With r2SCAN with HSE06 band edges, we obtain for crystalline AlTc on a-Al2O3, interfacial oxygen 4.5 nm⁻² (remark: a learned potential made the glass; doubtful) a hole barrier height of 3.766 eV.
Calculations on a-Al0.8Ca0.2O1.2N0.13 on top of GaN with r2SCAN with hybrid band edges (remark: a learned potential made the glass) yield a ΔE_v (barrier for holes) of 0.774 eV.